Computed values

- orthorhombic Au4Dy3Si4 (Immm): r2SCAN meta-GGA ΔE_f -0.8 eV/atom
- PbCdF6 (R-3): r2SCAN meta-GGA ΔE_f -2.2 eV/atom